titania(H) by DFT-HSE06 → volume of the conventional unit cell 305.0 Å³, number of formula units Z 8, volume per atom 12.71 Å³
Z phase (TaCrN) by PET-OMat-S (machine-learned potential) → volume of the conventional unit cell 67.43 Å³, number of atoms in the cell 6